formula; symmetry; system; theory; remark; result; experimental value
Pt₉Mg₂Ge; P4/mmm, no. 123; -; r2SCAN; -; cell volume per atom 15.2 Å³/atom; -
La2MgPtO6; R-3; holes; HSE06+SOC; -; "S (300 K, doping 1e+18 cm⁻³) 711 μV/K; S (300 K, doping 1e+19 cm⁻³) 513 μV/K; S (300 K, doping 1e+20 cm⁻³) 316 μV/K; S (300 K, doping 1e+21 cm⁻³) 135 μV/K"; -
zinc silicate-II; -; substitutional scandium on the zinc site, 1 in 8; PBEsol; -; "computed widest DOS gap near the Fermi level EF 2.772 eV; computed electronic gap between occupied and empty levels 0.000 eV"; undoped Zn2SiO4 (willemite, R-3): band gap = 5.4 eV
Mn₂Co₃Li₇O₁₂; C2/m, no. 12; -; r2SCAN+U; -; "effective density of states in the valence band at 300 K 1.4e+21 per cm³; energy separation to the next valence band of the same spin 0.12 eV; separation of the valence-band edges of the two spin channels 0.00 eV"; -
Cu₂La₂Ca; P4/mbm, no. 127; -; r2SCAN; -; "abs(CQ) for La 20.4 MHz; highest La NQR frequency 4.32 MHz; copper electric field gradient (Vzz) -4.16 ×10²¹ V/m²; electric field gradient asymmetry η at the copper nucleus 0.86; abs(CQ) for Cu 22.1 MHz; highest Cu NQR frequency 12.4 MHz"; -
Ti4ZnGaN2; P-6m2; -; r2SCAN; -; "unscreened plasma frequency 2.48 eV; RMS Fermi velocity 2.72 ×10⁵ m/s; ρ·λ 23.4 ×10⁻¹⁶ Ω m²; lowest plasma frequency ωp 1.98 eV; ħω_p (max) 2.69 eV; ρ × λ (best axis) 21.6 ×10⁻¹⁶ Ω m²"; -
Nb4Mo3Pt; Pmmm; -; HSEsol; -; frequency of the lowest Γ-point optical mode (negative values denote imaginary frequencies) 101.0 cm-1; -
zirconium nitride–aluminum phosphide (001) interface; -; -; r2SCAN; -; interface energy per unit area 1.56 J/m2; -
Al₄BaO₇; Pnma, no. 62; at 300 K; r2SCAN; -; "frequency at 50% cumulative lattice thermal conductivity 254 cm-1; frequency at 90% cumulative lattice thermal conductivity 517 cm-1"; -
Sn₂Au₂La; P2₁/m, no. 11; -; r2SCAN; -; density of states at the Fermi level 0.37 per eV per atom; -
Cu₅Ni₄La₂; Fmmm, no. 69; -; r2SCAN; -; "width of the hyperbolic region 0.00 eV; mean ε2 over 800–2500 nm (interband only, no Drude term) 47"; -
junction between β-Al₀.₇₅In₀.₅Ga₀.₇₅O₃ and β-Al₀.₇₅Ga₁.₂₅O₃ grown on β-AlIn₀.₂₅Ga₀.₇₅O₃(−201); -; -; a dielectric-dependent hybrid+SOC; this method failed a lab check: barrier for holes; barrier height for holes going from β-Al₀.₇₅In₀.₅Ga₀.₇₅O₃ to β-Al₀.₇₅Ga₁.₂₅O₃ 0.432 eV; -
ZnCa₂Sb₂; Cmc2₁, no. 36; -; r2SCAN and r2SCAN+rVV10; -; "refractive index for light polarized along the a axis 3.373; refractive index for light polarized along the b axis 3.324; refractive index for polarisation parallel to the c-axis 3.295"; -
C₉H₁₂O₈Zn; P-1, no. 2; -; r2SCAN+rVV10; -; "effective hole mass along a direction 6° from the a axis 15 mₑ; hole effective mass at 19° from the b axis 33 mₑ"; -
Ba4SeS3; Cmmm; electrons; HSE06+SOC; -; "S (300 K, doping 1e+18 cm⁻³) -499 μV/K; S (300 K, doping 1e+19 cm⁻³) -303 μV/K; S (300 K, doping 1e+20 cm⁻³) -127 μV/K; S (300 K, doping 1e+21 cm⁻³) -31 μV/K"; -
NbCo₂Si₃; P-4m2, no. 115; -; r2SCAN; -; density of states within about 0.2 eV of the Fermi energy 0.427 states/eV per atom; -
CrRh₂Sb; I4/mmm, no. 139; -; r2SCAN; -; "unscreened plasma energy of the conduction electrons 2.51 eV; position of the lowest plasmon resonance 14.99 eV; αs (opaque sample) 42 %; VLT (10 nm film) 18 %; width of the hyperbolic region 0.00 eV; mean ε2 over 800–2500 nm (interband only, no Drude term) 37"; -
NbCu₂SmSr₂O₈; I4/mcm, no. 140; -; r2SCAN; -; "AFM transition temperature TN with 4f local moments omitted 245 K; molecular-field ordering temperature without the contribution of the 4f moments 407 K; Curie–Weiss temperature excluding 4f moments -310 K"; -
P63/mmc Lu(10-10) on Pnma SrSnO3(010); -; -; r2SCAN+rVV10; -; "d_min (film–substrate) 2.03 Å; interface dipole potential step ΔV 2.43 eV"; -
Ir₃TiLa₂Si₄; P-4m2, no. 115; -; r2SCAN; -; density of states at the Fermi level 0.68 per eV per atom; -
MnCr₄V₅; P4/mmm, no. 123; -; r2SCAN; -; B0 125 GPa; -
chalcopyrite copper indium diselenide; -; at 2 GPa; PBEsol; -; "frequency of the lowest Γ-point optical mode (negative values denote imaginary frequencies) 52.04 cm-1; Tr(κL)/3 at 300 K 7.472 W/mK; κph(300 K) perpendicular to the c axis 7.485 W/mK; c-axis lattice thermal conductivity at 300 K 7.447 W/mK; lattice thermal conductivity (κxx + κyy + κzz)/3 at 300 K with one isotope per element 7.557 W/mK"; "CuInSe2 (I-42d) at ambient pressure: thermal conductivity = 0.086 W/(cm K) (273 K), thermal conductivity = 3.7 W/(m K) (298 K); CuInSe2 (chalcopyrite, I-42d) at ambient pressure: thermal conductivity = 0.086 W/(cm K)"
Ca3MgZn6N6F2; R3m; -; r2SCAN; -; "shear modulus of elasticity 64 GPa; Young's modulus E 161 GPa"; -
SrIr2GaSn; P4/nmm; -; r2SCAN; -; "unscreened plasma frequency 3.80 eV; RMS Fermi velocity 5.49 ×10⁵ m/s; ρ·λ 19.1 ×10⁻¹⁶ Ω m²; lowest plasma frequency ωp 3.15 eV; ħω_p (max) 4.09 eV; ρ × λ (best axis) 16.3 ×10⁻¹⁶ Ω m²"; -
Pt₃RhSc₂Si₄; P-4m2, no. 115; -; r2SCAN; -; density of states at the Fermi level 0.39 per eV per atom; -
Ga₂Y₃Ca; Pmc2₁, no. 26; -; r2SCAN; -; "electron occupation of the 4d subshell per yttrium atom 2.1; band center ε_4d − EF of occupied Y states -1.65 eV; electron occupation of the 4s subshell per gallium atom 1.3; band center ε_4s − EF of occupied Ga states -6.30 eV; electron occupation of the 4p subshell per gallium atom 2.8; band center ε_4p − EF of occupied Ga states -1.72 eV"; -
CsMnC₃N₃; Fm-3m, no. 225; at 300 K; r2SCAN; -; percentage ratio of third-order to harmonic forces under classical thermal sampling 15; -
Zr₃Sc₅; Pmn2₁, no. 31; -; r2SCAN; metallic, and in good metals electrons carry most of the heat; "bulk modulus divided by modulus of rigidity 1.83; longitudinal speed of sound 5.28 km/s; transverse sound velocity 2.97 km/s; average acoustic velocity 3.30 km/s; Debye temperature TD 340 K; lower limit of lattice thermal conductivity 0.75 W/mK"; -
Ba4InBi; C2/c; -; r2SCAN; -; "electron occupation of the 5p subshell per barium atom 6.0; band center ε_5p − EF of occupied Ba states -14.58 eV; electron occupation of the 5s subshell per indium atom 1.7; band center ε_5s − EF of occupied In states -4.79 eV; electron occupation of the 5p subshell per indium atom 3.4; band center ε_5p − EF of occupied In states -0.64 eV"; -
VFe2Co; P4/mmm; -; r2SCAN; -; "volume-specific absorption cross-section σ_abs/V of a small sphere in H₂O (400–700 nm) 8.8 μm²/μm³; volume-specific absorption cross-section σ_abs/V of a small sphere in H₂O (700–1350 nm) 5.3 μm²/μm³"; -
Ga₉Ru₅Sr₂; I4/mmm, no. 139; -; r2SCAN; -; "strontium electric field gradient (Vzz) 9.24 ×10²¹ V/m²; electric field gradient asymmetry η at the strontium nucleus 1; abs(CQ) for Sr 68.1 MHz; highest Sr NQR frequency 10.4 MHz"; -
Cr₂YNaO₈; I-4m2, no. 119; -; r2SCAN; -; "stiffness matrix element C11 158 GPa; stiffness matrix element C12 27.7 GPa; stiffness matrix element C13 51.3 GPa; stiffness matrix element C33 219 GPa; stiffness matrix element C44 33.8 GPa; stiffness matrix element C66 9.4 GPa"; -